First-principles data

Formula & Symmetry & System & Theory & Remark & Result \\
\hline
orthorhombic CaAgIn$_{4}$ & #63 & - & r2SCAN & - & spectral width of the indefinite-permittivity range 0.00 eV; mean imaginary dielectric constant ε₂ due to interband transitions at wavelengths of 800 to 2500 nm 66 \\
CdCl2-type NiI2 & R-3m & at 600 K & r2SCAN+U+rVV10 & - & median v$_{g}$ (heat carriers, lowest-κ direction) 1.1 km s⁻¹; κ-weighted median phonon lifetime for transport along the least conductive direction 16 ps \\
triclinic ZnGaAlSeS$_{2}$Te & #1 & - & r2SCAN & - & frequency of the lowest Γ-point optical mode (negative values denote imaginary frequencies) 76.63 cm-1; average ε$_{∞}$ 6.145; directionally averaged long-wavelength refractive index 2.479 \\
rhombohedral SiAsTe$_{3}$ & #148 & electron trapped by its own lattice distortion & r2SCAN+rVV10 & no self-trapped carrier was found & polaron stabilization energy 0.00 eV \\